Calculations on CaGe [Cmcm, no. 63] with DFT (r2SCAN) yield a G of 38.4 GPa, a Young's modulus E of 92.0 GPa, a Poisson's ratio σ of 0.20, a D_calc of 3.79 g cm⁻³, a bulk modulus B of 50.3 GPa and an A^U of 0.15.
Calculations on ordered Mg0.5Cd0.5S0.75Se0.25 [P3m1, no. 156] with PET-OMat-S (machine-learned potential) yield a c44 of 16.04 GPa, a ν_H of 0.346, a polycrystalline longitudinal sound velocity of 4.510 km/s, a polycrystalline transverse sound velocity of 2.187 km/s and a Debye temperature (elastic) of 248.6 K.